Crystal  Space group  Theory  Remark  Result
AlOSc₂  P6₃/mmc  r2SCAN  -  net magnetisation 0.00 μB per formula unit
Er2Ru2Sn  Cmmm  r2SCAN  4f moments left out; the magnetic order is undecided  total spin moment 0.00 μB per formula unit
orthorhombic AgGaS₂  -  HSE06+D3  -  total spin moment per formula unit 0.00 μB
cubic Laves phase Fe₂Y  -  r2SCAN+D4  -  magnetic moment 3.7 μB per formula unit